According to DFT-HSE06, nitrogen at the oxygen position (N$_{\mathrm{O}}$) in strontium metasilicate (Pm-3m) has a transition level above valence band (+1/0) of 1.08 eV, a transition level below conduction band (+1/0) of 3.64 eV, a transition level above valence band (0/-1) of 2.00 eV and a transition level below conduction band (0/-1) of 2.71 eV.
At the rVV10 level, Ta$_2$K$_3$AsSe$_{11}$ (Cc) shows a lattice constant a of 15.102 Å, a lattice constant b of 12.999 Å, a lattice constant c of 10.001 Å and a cell angle β of 100.67 degrees.
At the PBEsol+SOC level, In$_2$AuPtTi$_2$ (P-6m2) shows a density of states within about 0.2 eV of the Fermi level of 0.821 states/eV per atom.
According to DFT-HSE06, CaTlCsBr$_6$ (P312) has a calculated band gap of 2.82 eV.